{"compound": "Zr₂Ti₅NbCo₂", "space_group": "P4/mbm, no. 127", "method": "r²SCAN", "ρλ along the worst axis [×10⁻¹⁶ Ω m²]": 28.1}
{"compound": "NbAu₃", "space_group": "P4/mmm, no. 123", "method": "r²SCAN", "ρλ along the worst axis [×10⁻¹⁶ Ω m²]": 17.0}
{"compound": "Nd₂Re₃B₆", "space_group": "C2/c, no. 15", "method": "r²SCAN", "ρλ along the worst axis [×10⁻¹⁶ Ω m²]": 40.0}
{"compound": "YScB₁₂", "space_group": "P4/mmm, no. 123", "method": "r²SCAN", "ρλ along the worst axis [×10⁻¹⁶ Ω m²]": 20.4}
{"compound": "LaPd₂", "space_group": "Cmcm, no. 63", "method": "r²SCAN", "ρλ along the worst axis [×10⁻¹⁶ Ω m²]": 30.7}
{"compound": "Sr₃Au₄P₂", "space_group": "C2/m, no. 12", "method": "r²SCAN", "ρλ along the worst axis [×10⁻¹⁶ Ω m²]": 870}
{"compound": "MgAu₇Al₂", "space_group": "I4/mmm, no. 139", "method": "r²SCAN", "ρλ along the worst axis [×10⁻¹⁶ Ω m²]": 12.5}
{"compound": "Au2TaAl", "space_group": "P4mm", "method": "r²SCAN", "ρλ along the worst axis [×10⁻¹⁶ Ω m²]": 22.5}
{"compound": "Pd₈InTe₂", "space_group": "C2/m, no. 12", "method": "r²SCAN", "ρλ along the worst axis [×10⁻¹⁶ Ω m²]": 33.3}
{"compound": "Pb2InGeS5", "space_group": "Cmc21", "method": "r²SCAN", "ρλ along the worst axis [×10⁻¹⁶ Ω m²]": 251}
{"compound": "Ce4Ga2O4S5", "space_group": "P1", "method": "r²SCAN", "ρλ along the worst axis [×10⁻¹⁶ Ω m²]": 207, "degree of spin polarization of the current [%]": 100}
{"compound": "Hf₄IrPd", "space_group": "P4/mcc, no. 124", "method": "r²SCAN", "ρλ along the worst axis [×10⁻¹⁶ Ω m²]": 23.5}
{"compound": "Ba₂Pd₆SiB", "space_group": "R3̄m, no. 166", "method": "r²SCAN", "ρλ along the worst axis [×10⁻¹⁶ Ω m²]": 39.9}
{"compound": "EuAgBi", "space_group": "P63/mmc", "method": "r²SCAN+rVV10", "ρλ along the worst axis [×10⁻¹⁶ Ω m²]": 127, "degree of spin polarization of the current [%]": 96}